r²SCAN+rVV10 gives a (001) slab of monoclinic ZnIn₂S₄ (zinc indium sulfide) (space group P2₁/m, #11) a surface energy of 0.1 J m-2. PET-OMat-S (machine-learned potential) predicts that a (100) slab of MnP-type nickel monosilicide (space group Pnma, #62) (10.2 Å thin film) has a surface energy of 2.0 J m-2. DFT-PBEsol gives the (100) surface of LaRh2InSb (space group I4mm) (4.4 Å film) a surface energy of 1.0 J m-2. DFT-r2SCAN gives a (211) slab of cubic FeSi₃₁ (space group I-43m, #217) (spin polarization neglected) a surface energy of 1.4 J m-2. DFT-PBEsol gives the (11-20) surface of CdZnSe2 (space group P3m1) (6.2 Å film) a surface energy of 0.3 J m-2. DFT-r2SCAN predicts that a (001) slab of tetragonal Ga₂MgY₂ (space group P4/mbm, #127) has a surface energy of 1.4 J m-2. DFT-r2SCAN gives the (112) surface of D022 VPd3 (space group I4/mmm) a surface energy of 1.7 J m-2. PET-MAD-S 1.6 (machine-learned potential) gives a (110) slab of cubic potassium borohydride (space group F-43m, #216) (9.5 Å thin film) a surface energy of 0.3 J m-2.